When Ba₃Sr₄Ca₅ (P1̄) is calculated with r²SCAN, the distance to the convex hull is 60 meV atom⁻¹, the cohesive energy of the solid is 1.93 eV atom⁻¹, the N(E_F) is 1.00 per eV per atom, the unrenormalised electronic heat capacity coefficient is 28.3 mJ/(mol K²) and the ρ is 2.47 g/cc.

When Sc₆Ga₂N (Fm3̄m) is calculated with r²SCAN, the lowest q = 0 optical phonon frequency ν_opt (minus sign if imaginary) is 76.40 cm-1, the average linear CTE at 300 K is 10.98 ppm/K, the Grüneisen parameter at 300 K is 1.362, the heat capacity C_p at 300 K is 211.59 J/(mol K) and the entropy at 298.15 K is 269.46 J/(mol K).